Calculated properties

At the r2SCAN level, HfPSe [Immm] shows a computed Eg of 0.00 eV.
At the vdW-DF3-opt1 level, C10H12N2O8S2 [P-1, no. 2] ((001)-plane biaxial strain: +2%, cell clamped out of plane) shows a computed Eg of 3.17 eV.